{"compound": "CrAl14", "space_group": "No. 136", "method": "r2SCAN", "net moment [μB/formula unit]": 0.00}
{"compound": "SrTiN2", "space_group": "No. 129", "method": "HSE06", "magnetic moment [μB/formula unit]": 0.00}
{"compound": "Cs3Cd2VSe6", "space_group": "No. 15", "method": "r2SCAN", "total spin moment [μB per formula unit]": 0.00}
{"compound": "Li3YF6", "space_group": "No. 146", "method": "r2SCAN", "total magnetic moment per formula unit [μB]": 0.00}
{"compound": "Cs2GaF5", "space_group": "I4mm", "method": "r2SCAN", "total spin moment [μB per formula unit]": 0.00}
{"compound": "Cd2Fe2Ta2O9", "space_group": "P-3c1", "method": "PBE+U", "remark": "another spin order may be lower", "magnetic moment [μB/formula unit]": 8.00}
{"compound": "K2SnBr6", "space_group": "P21", "method": "r2SCAN+rVV10", "magnetic moment [μB/formula unit]": 0.00}
{"compound": "FeCoSn2", "space_group": "No. 191", "method": "r2SCAN", "remark": "another spin order may be lower", "net moment [μB/formula unit]": 2.05}